When electrons in cubic BaLaMgSbO6 (F-43m, cubic) is calculated with HSE06 + spin-orbit coupling, the thermoelectric power (TEP) at 300 K with doping of 1e+18 per cubic centimetre is -460 μV/K and the thermoelectric power (TEP) at 300 K with doping of 1e+19 per cubic centimetre is -284 μV/K. We ran HSE06 + spin-orbit coupling on electrons in orthorhombic Ca2LaTaN4 (Pmn2_1, orthorhombic) and found that its thermoelectric power (TEP) at 300 K with doping of 1e+18 per cubic centimetre is -512 μV/K, its thermoelectric power (TEP) at 300 K with doping of 1e+19 per cubic centimetre is -316 μV/K, its thermoelectric power (TEP) at 300 K with doping of 1e+20 per cubic centimetre is -137 μV/K and its thermoelectric power (TEP) at 300 K with doping of 1e+21 per cubic centimetre is -42 μV/K. We ran r2SCAN + spin-orbit coupling on electrons in rhombohedral CdGaSbS (R3m, rhombohedral) (remark: The undoped crystal's own electrons and holes change the coefficient by 10 μV/K or more up to 10¹⁸ per cm³ at 600 K and up to 10¹⁸ at 900 K, and the second set's often at heavier doping and lower temperature too. Those values hang on the gap, and on giving electrons and holes the same relaxation time. r2SCAN usually makes a gap too narrow. HSE06 gives these bands a gap of 0.68 eV) and found that its thermoelectric power (TEP) at 300 K with doping of 1e+18 per cubic centimetre is -225 μV/K, its thermoelectric power (TEP) at 300 K with doping of 1e+19 per cubic centimetre is -86 μV/K and its thermoelectric power (TEP) at 300 K with doping of 1e+20 per cubic centimetre is -28 μV/K. When holes in Mg2SnSiAs4 (I-4) is calculated with r2SCAN + spin-orbit coupling, the thermoelectric power (TEP) at 300 K with doping of 1e+18 per cubic centimetre is 502 μV/K, the thermoelectric power (TEP) at 300 K with doping of 1e+19 per cubic centimetre is 314 μV/K, the thermoelectric power (TEP) at 300 K with doping of 1e+20 per cubic centimetre is 161 μV/K and the thermoelectric power (TEP) at 300 K with doping of 1e+21 per cubic centimetre is 59 μV/K.